DFT results

Formula & Space group & Theory & Result \\
\hline
ZrTi3Cu2 & P4mm & r2SCAN & cell volume 97.08 Å³; number of formula units Z 1 \\
monoclinic Al4ISe2S & Cm, #8 & PBE & unit cell volume 500.8 Å³; number of atoms in the cell 16; volume per atom 31.30 Å³ \\
orthorhombic Al20Si4P15 & Pmma, #51 & PBEsol & unit cell volume (Z = 2) 1609 Å³ \\
cubic Ag3Zn & Fm-3m, #225 & PBEsol & cell volume V 256.1 Å³; number of atoms in the cell 16; volume per atom 16.00 Å³ \\
monoclinic Ba2Cr(BO3)2 & C2/m, #12 & r2SCAN+U+rVV10 & unit cell volume (22 atoms) 291.5 Å³; volume per atom 13.25 Å³ \\
α-LiGaO2 & R-3m & PBEsol & cell volume (hexagonal axes) 106.3 Å³; number of formula units Z 3; volume per atom 8.856 Å³ \\
Ti2NP & R3m & r2SCAN+SOC & cell volume V (hexagonal axes) 145.6 Å³; number of atoms in the cell 12 \\
rhombohedral Na5Bi6Te12 & R-3m, #166 & r2SCAN+rVV10 & unit cell volume (hexagonal axes, 69 atoms) 2245 Å³ \\
Ti2GaN & R-3m & PET-OMat-S (machine-learned potential) & conventional cell volume (hexagonal axes, Z = 3) 158.3 Å³; volume per atom 13.19 Å³ \\
AsTlF6 & R-3 & PET-MAD-S 1.6 (machine-learned potential) & unit cell volume (hexagonal axes) 359.7 Å³; number of formula units Z 3 \\
monoclinic LiIn3AlGeSb3 & Cm, #8 & r2SCAN & conventional cell volume (18 atoms) 526.0 Å³ \\
monoclinic PbZnS2 & Cm, #8 & rev-vdW-DF2 & unit cell volume (8 atoms) 197.4 Å³; volume per atom 24.68 Å³ \\
orthorhombic K3AuSn4 & Pmmn, #59 & PBEsol & cell volume (16 atoms) 564.0 Å³ \\
monoclinic SrZn2YTe4 & P2/m, #10 & r2SCAN+SOC & volume of the conventional unit cell 238.5 Å³; number of atoms in the cell 8; volume per atom 29.81 Å³ \\
rhombohedral Hf2SnSe6 & R-3, #148 & LDA & volume of the unit cell (hexagonal axes) 648.4 Å³; number of atoms in the cell 27 \\
Co3Ga2B2 & Cmmm & PET-OMat-S (machine-learned potential) & unit-cell volume 140.9 Å³; number of atoms in the cell 14 \\
hexagonal Cu5Al & P-62m, #189 & PBEsol & volume of the unit cell 70.63 Å³; number of atoms in the cell 6 \\
cubic Pa2Co6C & Fm-3m, #225 & revTPSS & cell volume V 442.4 Å³; number of atoms in the cell 36 \\
tetragonal Na2BaHg2O4 & P4/nbm, #125 & r2SCAN & unit cell volume 348.3 Å³; number of formula units Z 2; volume per atom 19.35 Å³ \\
monoclinic ordered Hf0.25Zr0.25Ti0.5O2 & Cm, #8 & PBEsol & unit cell volume 316.1 Å³; number of atoms in the cell 24 \\
monoclinic Co2PdFe & P21/m, #11 & MACE-MPA-0 (machine-learned potential) & volume of the unit cell (Z = 2) 100.3 Å³ \\
rhombohedral MgCd3S2Se2 & R3m, #160 & MACE-MPA-0 (machine-learned potential) & volume of the unit cell (hexagonal axes) 658.0 Å³; number of formula units Z 3 \\
orthorhombic Hf2ZrRu3Fe3Si3 & Imm2, #44 & r2SCAN+rVV10 & unit cell volume 326.6 Å³; number of atoms in the cell 24; volume per atom 13.61 Å³ \\
hexagonal Co4NiRh & P-6, #174 & r2SCAN & volume of the conventional unit cell 67.68 Å³; number of atoms in the cell 6; volume per atom 11.28 Å³ \\